| compound | symmetry | case | functional | result |
|---|---|---|---|---|
| zinc-blende ZnO | - | [110] axis strained uniaxially by +2.4% | PET-MAD-S 1.6 (machine-learned potential) | E(ε) − E(0) 2.079 meV/atom; uniaxial stress σ (positive in tension) 2.409 GPa |
| C | Fd-3m | +0.8% uniaxial strain along [001] | RPBE | E(ε) − E(0) 1.083 meV/atom; uniaxial stress σ (positive in tension) 7.977 GPa |
| Cr2Te3 | P-31c | +2% biaxial strain in the (0001) plane | CHGNet 0.3.0 (machine-learned potential) | E(ε) − E(0) 1.817 meV/atom; mean in-plane stress (negative in compression) 0.573 GPa |
| 2H-carborundum | P63mc, #186 | under biaxial strain of +0.8% in the (0001) plane | Tersoff (force field) | E(ε) − E(0) 2.412 meV/atom; mean in-plane stress (negative in compression) 4.597 GPa |
| LiF (lithium fluoride) | - | under biaxial strain of +1% in the (111) plane | SCAN | E(ε) − E(0) 0.388 meV/atom; mean in-plane stress (negative in compression) 1.819 GPa |
| AlB2-type zirconium boride | - | under biaxial strain of -1.6% in the (11-20) plane | PET-OMat-S (machine-learned potential) | E(ε) − E(0) 9.785 meV/atom; mean in-plane stress (negative in compression) -9.864 GPa |
| W | Im-3m | +2% biaxial strain in the (111) plane | GFN1-xTB (tight binding) | E(ε) − E(0) 22.30 meV/atom; mean in-plane stress (negative in compression) 9.728 GPa |
| WTe2 (tungsten telluride) | - | nanosheet, -3% uniaxial strain along the shortest lattice vector | PET-OMAD-S (machine-learned potential) | E(ε) − E(0) 9.758 meV/atom; uniaxial stress (tension positive) -3.031 N/m |